{"compound": "BaUO2(PO4)F", "space_group": "P2_1/c", "method": "DFT-r2SCAN", "average atomic basin volume of barium from Bader analysis [Å³]": 25.1, "average atomic basin volume of uranium from Bader analysis [Å³]": 14.4, "average atomic basin volume of phosphorus from Bader analysis [Å³]": 2.8, "average atomic basin volume of oxygen from Bader analysis [Å³]": 15.9, "average atomic basin volume of fluorine from Bader analysis [Å³]": 13.7}
{"compound": "stibivanite-2O (VSb2O5)", "system": "at 600 K", "method": "r2SCAN+U", "wavenumber below which modes carry 50% of the heat in a polycrystal with 100 nm grains [cm-1]": 58, "wavenumber below which modes carry 90% of the heat in a polycrystal with 100 nm grains [cm-1]": 380}